Calculated properties

NbSi3C4 in P3m1, neutral Si on the Nb site, 32-atom supercell, referenced to the pure elements
functional: LAK
remark: doubtful: it includes the strain energy of another functional's geometry
defect formation energy: -1.25 eV